HfSnO4 (I41md, tetragonal), absolute temperature 600 K; r2SCAN; phonon thermal conductivity in the a direction inside one 100 nm grain: 5.8 W/(m K); lattice contribution to the thermal conductivity along b within one grain of size 100 nm: 5.8 W/(m K); single-grain lattice thermal conductivity κl (c axis, 100 nm grain): 7.7 W/(m K)